First-principles data

Crystal; Space group; Functional; Result
InHf3N5; Cmcm, no. 63; DFT-r2SCAN; "unit cell volume 436.0 Å³; number of atoms in the cell 36; volume per atom 12.11 Å³"
PbTaSe2; P-6m2, no. 187; revPBE; "unit cell volume 102.1 Å³; number of atoms in the cell 4"
HfZr3Ta4N4; I4mm, no. 107; DFT-HSE06; "unit cell volume 343.1 Å³; number of formula units Z 2"
NbHf2SiC4; P3m1, no. 156; DFT-r2SCAN; "unit cell volume 112.4 Å³; number of formula units Z 1"